Calculated properties

orthorhombic Cs2SnBr3Cl3 in Fmm2 | PBEsol | volume of the unit cell: 1191 Å³ | number of atoms in the cell: 36
triclinic YRu4As2P10 in P1 | r2SCAN | volume of the unit cell: 268.4 Å³ | number of formula units Z: 1
Na2In2GeS6 in Cc | PBEsol | volume of the unit cell: 1107 Å³ | number of atoms in the cell: 44
triclinic SrFe2(P2O7)2 in P-1 | r2SCAN+U+rVV10 | volume of the unit cell: 253.1 Å³ | number of formula units Z: 1